Compound & Space group & Case & Theory & Remark & Result & expt. \\
\hline
Mo$_{4}$W$_{3}$Nb & Pmmm & - & r2SCAN & - & reflectance (450 nm) 57 %; reflectance (550 nm) 54 %; reflectance (633 nm) 58 %; reflectance (650 nm) 59 % & - \\
Pd$_{4}$TiZr$_{2}$As$_{4}$ & Pm & hole carriers & HSE06 + spin-orbit coupling & - & highest power factor over relaxation time (300 K) 1.2 ×10¹⁰ W/(m K² s); highest power factor over relaxation time (600 K) 2.4 ×10¹⁰ W/(m K² s); highest power factor over relaxation time (900 K) 3.0 ×10¹⁰ W/(m K² s) & - \\
InGeTe$_{3}$ & R-3 & - & TM & doubtful & hole mass (harmonic mean over directions) 0.613 m_e & - \\
silicon substituted for aluminum or gallium at the interface between Al$_{0.25}$Ga$_{0.75}$As and the GaAs(001) substrate & - & 1.56×10¹⁴ per cm² & r2SCAN & - & segregation energy (from the interior of GaAs) 0.00 eV; segregation energy (from the interior of Al0.25Ga0.75As) 0.00 eV; partition energy (inside Al0.25Ga0.75As less inside GaAs) 0.00 eV & - \\
GaNb$_{2}$N & P6$_{3}$/mmc & (10-10)-oriented surface, 10.8 Å film & PBEsol & - & surface energy 2.6 J/m2 & - \\
ThIrSb & Pnma & - & r2SCAN & without scattering by electrons; metallic, and in good metals electrons carry most of the heat; the lattice part leaves out scattering by electrons, so may be too high & lattice thermal conductivity along a at 300 K by the Boltzmann equation in r2SCAN 1.21 W/(m K); lattice thermal conductivity along b at 300 K by the Boltzmann equation in r2SCAN 1.88 W/(m K); lattice thermal conductivity along c at 300 K by the Boltzmann equation in r2SCAN 1.50 W/(m K); mean lattice thermal conductivity with one isotope of each element at 300 K by the Boltzmann equation in r2SCAN 1.53 W/(m K); lattice thermal conductivity in its best direction at 300 K by the Boltzmann equation in r2SCAN 1.88 W/(m K) & - \\
PtCaTeO$_{6}$ & P312 & - & r2SCAN & - & field gradient Vzz (O) -13.4 ×10²¹ V/m²; field gradient's asymmetry (O) 0.60; quadrupole coupling size (O) 8.32 MHz; highest NQR line (O) 2.35 MHz & - \\
chalcopyrite cadmium tin arsenide & - & - & revPBE & - & energy of formation -0.1 eV/atom & formation enthalpy = -60.7 kJ/mol \\
Pt$_{2}$Nd & Fd-3m & - & r2SCAN & - & bulk modulus 168 GPa & - \\
Ta$_2$O$_5$-TiO$_2$-GeO$_2$ glass (molar ratio 29.9:49.4:20.8) & - & - & r²SCAN+rVV10 & a learned potential made the glass & mean Born charge (Ge) 4.06 e; mean Born charge (O) -2.43 e; mean Born charge (Ta) 6.24 e; mean Born charge (Ti) 4.99 e & - \\
Ag3GaAl4 & Pmn21 & - & r2SCAN & - & field gradient Vzz (Ga) -3.93 ×10²¹ V/m²; field gradient's asymmetry (Ga) 0.46; quadrupole coupling size (Ga) 16.3 MHz; highest NQR line (Ga) 8.42 MHz & - \\
Rb$_{2}$Sb$_{2}$OF$_{10}$ & P2$_{1}$/c & - & r2SCAN & - & bulk modulus 16 GPa & - \\